First-principles data

quadruple perovskite CaCu₃Mn₄O₁₂ / r2SCAN+U / unit cell volume 373.2 Å³ / number of atoms in the cell 40
Au₈TlZn₂ [C2/m] / DFT-r2SCAN / unit cell volume (22 atoms) 398.1 Å³
Ag₂AsCuS₄ [I-4] / HSE12 / unit cell volume (16 atoms) 340.0 Å³
ScPt5Si [P4/mmm] / DFT-PBEsol / unit cell volume (7 atoms) 107.8 Å³ / volume per atom 15.40 Å³
Sn3HfSSe7 [Cm] / rVV10 / unit cell volume (Z = 2) 638.7 Å³
vasilite (Pd₁₆S₇) / DFT-r2SCAN / unit cell volume 734.2 Å³ / number of atoms in the cell 46
C₂In₂MoZr₃ [P3m1] / DFT-PBEsol / unit cell volume (Z = 1) 134.9 Å³ / volume per atom 16.86 Å³
Al₃Ga₅N₈ [R3m] / DFT-HSE06 / unit cell volume (hexagonal axes, 48 atoms) 528.4 Å³
Hf2Zr2TaNb3Sn4 [C2] / DFT-PBEsol / unit cell volume 492.1 Å³ / number of atoms in the cell 24
ZrNi2As2 [I4/mmm] / DFT (LDA) / unit cell volume (Z = 2) 145.3 Å³
Pd5InSe [P4/mmm] / PET-MAD-S 1.6 (machine-learned potential) / unit cell volume (7 atoms) 116.0 Å³ / volume per atom 16.57 Å³
C₆Cs₂LiMnN₆ [Fm-3m] / DFT-PBE / unit cell volume 1232 Å³ / number of formula units Z 4
CGeSiSn [P3m1] / PET-OMat-S (machine-learned potential) / unit cell volume (Z = 1) 75.96 Å³
Ge2SSe [P4/mmm] / DFT-PBEsol / unit cell volume 81.02 Å³ / number of formula units Z 1
CdF₆Pb₂ [Immm] / DFT-HSE06 / unit cell volume 289.3 Å³ / number of atoms in the cell 18
O₆PbSrTi₂ [Fm-3m] / SevenNet-0 (machine-learned potential) / unit cell volume (Z = 4) 495.9 Å³
2H-TaTe2 [P63/mmc] / r2SCAN+rVV10 / unit cell volume (Z = 2) 165.6 Å³
Ni2SbTe2 [R3m] / r2SCAN+rVV10 / unit cell volume (hexagonal axes) 319.6 Å³ / number of atoms in the cell 15
Ag₂Au₉Pd [C2/m] / EAM (force field) / unit cell volume 400.2 Å³ / number of atoms in the cell 24 / volume per atom 16.67 Å³
As₂Ge₄Te₇ [R-3m] / r2SCAN+rVV10 / unit cell volume (hexagonal axes) 1059 Å³ / number of atoms in the cell 39
CuF₃Tl [I4/mcm] / r2SCAN+U / unit cell volume (20 atoms) 287.0 Å³
AuNiZr₂ [Pmc2₁] / MACE-MPA-0 (machine-learned potential) / unit cell volume 150.5 Å³ / number of atoms in the cell 8
MoNiTi₂ [P4/mmm] / MS1 / unit cell volume (Z = 1) 58.45 Å³ / volume per atom 14.61 Å³
Rh₂ThU [F-43m] / DFT-PBE / unit cell volume (Z = 4) 302.7 Å³ / volume per atom 18.92 Å³